Within r²SCAN+rVV10, the 237Np Mössbauer spectrum of Au2NpBr6 (C2/c) is found to have a neptunium isomer shift referenced to NpAl2 of -1 mm/s.